First-principles data

[r²SCAN] Cu6Pt (space group R-3m): volume = 12.1 Å³/atom
[r²SCAN] SnRhY (space group Pnma): volume = 21.2 Å³/atom
[r²SCAN+D3(BJ)] ZrHf2SSe5 (space group Cm): volume = 24.9 Å³/atom
[GGA-PBEsol] ordered Cs0.5K0.5Br0.5I0.5 (space group R3m): volume = 44.6 Å³/atom